Crystal & Space group & Theory & Remark & net spin moment [Bohr magnetons per atom] \\
\hline
Cs$_2$DyLuSe$_2$S$_2$ & Pm & r2SCAN+rVV10 & 4f moments left out & 0.00 \\
zincblende gallium arsenide & - & HSE06+D3 & - & 0.00 \\
CsNdTe$_2$ & P6$_3$/mmc & vdW-DF-cx & 4f moments left out & 0.00 \\
CuCd(SeO3)2 & P21/c & vdW-DF3-opt2 & in its own antiferromagnetic order & 0.00 \\
Cu$_2$GaAlO$_4$ & C2/m & r2SCAN & - & 0.00 \\
Mg$_3$Rh$_3$Sb & R-3m & r2SCAN & - & 0.00 \\
Ti$_2$NbPd & P4/mmm & r2SCAN & - & 0.00 \\
SrMn2As2 & P-3m1 & LDA & not the ground state & 0.73 \\
Y$_2$TeSe$_2$ & Immm & HSE06+D3 & - & 0.00 \\
Eu$_2$Cu(SO$_4$)$_2$(TeO$_3$)$_2$ & P-1 & r2SCAN & - & 0.62 \\
FeNi$_2$Pt$_6$ & Fmmm & r2SCAN & - & 0.80 \\
Ca2N2I & C2/c & r2SCAN & - & 0.00 \\